r²SCAN+rVV10 run on tetragonal Fe2B (101)/cubic NaBr (100) stack (remark: this method failed a lab check: work of separation) finished: ideal work of separation (W_sep) = 0.57 J m⁻²